Simulation summary

Crystal, Space group, Case, Method, γ [mJ/(mol K²)]
lanthanum titanium silicide (LaTi2Si4), #139, -, PBEsol+DMFT, 8.211
barium vanadium oxide (Ba2VO4), #139, -, PBEsol+DMFT, 37.555
vanadium molybdenum oxide (VMo2O8), #12, on the lattice of TaMo2O8, PBEsol+DMFT, 58.40
CrCo5, P4/mmm, -, PBEsol+DMFT, 52.884
nickel iron sulfide (Ni3FeS4), #121, -, PBEsol+DMFT, 22.936
As2BiNi2Sb, #4, -, PBEsol+DMFT, 5.160
intermetallic Fe2ZnAl, #119, -, PBEsol+DMFT, 100.08
AlC2Nb4Si, #187, -, PBEsol+DMFT, 5.880
intermetallic MoPt3, #221, +1.5% biaxial strain in the (001) plane, PBEsol+DMFT, 20.948
Ca2RuAuO6, R3, -, PBEsol+DMFT, 47.71
Ca2ReRh3, R-3m, -, PBEsol+DMFT, 8.256
nickel copper silicide (NiCu2Si), #139, -, PBEsol+DMFT, 3.212
Ba3Co, Cmmm, -, PBEsol+DMFT, 17.800
TaCoSi, Pnma, -, PBEsol+DMFT, 1.923
zirconium nickel phosphide (ZrNi2P2), #139, -1% biaxial strain in the (100) plane, PBEsol+DMFT, 3.400
L12 Ir3Ti, -, at 2 GPa, PBEsol+DMFT, 6.892
MoVS2Se2, P3m1, at 1 GPa, PBEsol+DMFT, 13.614
titanium aluminum tantalum carbide (TiAlTa2C4), #10, -, PBEsol+DMFT, 4.032
YRuSi, P4/nmm, -, PBEsol+DMFT, 4.539
Ta4Mn, I4/m, -, PBEsol+DMFT, 10.510
CMg2NTi4, #164, -3% uniaxial strain along [0001], PBEsol+DMFT, 16.480
cesium nickel rhodium sulfide (Cs2NiRhS4), #13, "-3% uniaxial strain along [010], other dimensions held", PBEsol+DMFT, 29.448
TiMnPdCd, Pmmm, -, PBEsol+DMFT, 45.32
intermetallic La2YNi2, #65, -, PBEsol+DMFT, 11.475
calcium rhodium oxide (CaRh2O6), #162, -, PBEsol+DMFT, 33.579
molybdenum chromium ruthenium nitride (Mo2CrRuN4), #164, P-3m1 order with 18% unlike pairs, PBEsol+DMFT, 24.848
intermetallic RhPtNiGa, #216, "(110) surface, 4.2 Å film", PBEsol+DMFT, 34.736
intermetallic PdPtBi2, #164, -, PBEsol+DMFT, 4.944
intermetallic NbAu2, #191, +1% biaxial strain in the (0001) plane, PBEsol+DMFT, 2.400
intermetallic Ru3Cu2Ag, #156, -, PBEsol+DMFT, 20.634
hafnium titanium sulfide (Hf5TiS6), #189, -, PBEsol+DMFT, 2.11
molybdenum chromium germanide (MoCr2Ge), #40, -3% biaxial strain in the (010) plane, PBEsol+DMFT, 7.876